Simulation summary

r²SCAN gives the (101) surface of Zr2Ti2C3 (C2/m) (remark: on (101), with the saddle 0.84 eV below the gas) a r2SCAN activation energy for H2O dissociation from the gas phase of 0.00 eV. r²SCAN predicts that the (1 1 0) Th2Ge surface (No. 140) (remark: on the second side of (110), with the saddle 0.56 eV below the gas) has a r2SCAN activation energy for H2O dissociation from the gas phase of 0.00 eV. r²SCAN gives the (101) surface of MoMnAs2 (P21/m) (remark: on (101), with the saddle 0.01 eV below the gas) a r2SCAN activation energy for H2O dissociation from the gas phase of 0.00 eV.